DFT results

According to GGA-PBEsol, Ni2B (space group I4/mmm) has a volume of the conventional unit cell of 55.47 Å³, a number of formula units Z of 2 and a volume per atom of 9.245 Å³.